{"formula": "orthorhombic AlCrO₄", "sg": "No. 65", "xc": "r2SCAN+U", "calculated full band gap of the gapped spin channel [eV]": 1.95}
{"formula": "rhombohedral Rb₂BaZn₃F₁₂", "sg": "No. 166", "xc": "r2SCAN meta-GGA", "calculated full band gap of the gapped spin channel [eV]": 6.69}
{"formula": "rhombohedral Rb₄PaPu₃S₈", "sg": "No. 166", "xc": "r2SCAN+rVV10", "calculated full band gap of the gapped spin channel [eV]": 3.22}
{"formula": "triclinic TlFeTc₂O₈", "sg": "No. 2", "xc": "r2SCAN+U", "calculated full band gap of the gapped spin channel [eV]": 2.73}